First-principles data

Compound & Symmetry & Method & Result \\
\hline
CaPd2As & Pnma & the RPA on formation and cohesion (on r2SCAN's orbitals) & E$_{coh}$ (RPA) 3.72 eV atom⁻¹ \\
ullmannite-type PdSbS & - & the RPA on formation and cohesion (on r2SCAN's orbitals) & E$_{coh}$ (RPA) 3.45 eV atom⁻¹; RPA energy of formation ΔE$_{f}$ -0.43 eV atom⁻¹ \\
Hf2 N2 S1 & P-3m1 & the RPA on formation and cohesion (on r2SCAN's orbitals) & E$_{coh}$ (RPA) 6.85 eV atom⁻¹; RPA energy of formation ΔE$_{f}$ -1.85 eV atom⁻¹ \\
C1 Nb1 Ti2 & C2/m & the RPA on formation and cohesion (on r2SCAN's orbitals) & E$_{coh}$ (RPA) 6.25 eV atom⁻¹ \\
MoSi2-type Ti$_{2}$Zn & - & the RPA on formation and cohesion (on r2SCAN's orbitals) & E$_{coh}$ (RPA) 3.61 eV atom⁻¹ \\
MAX-phase Ti$_{2}$GaN & - & the RPA on formation and cohesion (on r2SCAN's orbitals) & E$_{coh}$ (RPA) 5.39 eV atom⁻¹ \\
hexagonal Mn$_{3}$Ga & - & the RPA on formation and cohesion (on r2SCAN's orbitals) & E$_{coh}$ (RPA) 2.66 eV atom⁻¹ \\
Ca2 Ge2 Li1 & C2/m & the RPA on formation and cohesion (on r2SCAN's orbitals) & E$_{coh}$ (RPA) 3.01 eV atom⁻¹; RPA energy of formation ΔE$_{f}$ -0.56 eV atom⁻¹ \\
L12 Fe3Ga & Pm-3m & the RPA on formation and cohesion (on r2SCAN's orbitals) & E$_{coh}$ (RPA) 3.94 eV atom⁻¹; RPA energy of formation ΔE$_{f}$ -0.099 eV atom⁻¹ \\